La2Co2Al2C (C2/m, no. 12) was studied in r2SCAN meta-GGA, where its average Bader charge of La equals 1.45 e, its average Bader charge of Co equals -1.40 e, its average Bader charge of Al equals 0.58 e and its average Bader charge of C equals -1.25 e.

Within r2SCAN+rVV10, Rb2AuCl (Cmcm, no. 63) is found to have an average Bader charge of Rb of 0.81 e, an average Bader charge of Au of -0.76 e and an average Bader charge of Cl of -0.86 e.

Fr2AgGaF6 (Fm-3m) was studied in r2SCAN meta-GGA, where its average Bader charge of Fr equals 0.94 e, its average Bader charge of Ag equals 0.81 e, its average Bader charge of Ga equals 2.17 e and its average Bader charge of F equals -0.81 e.

Ba3Au2Al4 (C2/m, no. 12) was studied in r2SCAN meta-GGA, where its average Bader charge of Ba equals 1.17 e, its average Bader charge of Au equals -2.47 e and its average Bader charge of Al equals 0.36 e.

Within r2SCAN meta-GGA, Ag3Zn7Ga2 (P2/m) is found to have an average Bader charge of Ag of -0.21 e, an average Bader charge of Zn of 0.10 e and an average Bader charge of Ga of -0.04 e.

Within r2SCAN meta-GGA, Ba2BiCu2S5 (C2/m, no. 12) is found to have an average Bader charge of Ba of 1.49 e, an average Bader charge of Bi of 1.40 e, an average Bader charge of Cu of 0.55 e and an average Bader charge of S of -1.09 e.

Within r2SCAN+rVV10, CdInSbSe (R3m) is found to have an average Bader charge of Cd of 0.70 e, an average Bader charge of In of 0.66 e, an average Bader charge of Sb of -0.52 e and an average Bader charge of Se of -0.83 e.

Ba2AuGa3Al4 (P-4m2, no. 115) was studied in r2SCAN meta-GGA, where its average Bader charge of Ba equals 1.19 e, its average Bader charge of Au equals -1.88 e, its average Bader charge of Ga equals -1.32 e and its average Bader charge of Al equals 0.87 e.

Within r2SCAN meta-GGA, Zr3Ti2Rh3 (Immm, no. 71) is found to have an average Bader charge of Zr of 1.29 e, an average Bader charge of Ti of 0.71 e and an average Bader charge of Rh of -1.76 e.

Within r2SCAN+rVV10, C14H18N12NiO8 (P-1, no. 2) is found to have an average Bader charge of Ni of 1.34 e, an average Bader charge of C of 0.77 e, an average Bader charge of O of -1.26 e, an average Bader charge of N of -0.70 e and an average Bader charge of H of 0.35 e.

Within r2SCAN meta-GGA, YPdF7 (P21/c, no. 14) is found to have an average Bader charge of Y of 2.45 e, an average Bader charge of Pd of 1.97 e and an average Bader charge of F of -0.63 e.

Within r2SCAN meta-GGA, Y2TiCo2 (Immm, no. 71) is found to have an average Bader charge of Y of 1.42 e, an average Bader charge of Ti of 0.55 e and an average Bader charge of Co of -1.70 e.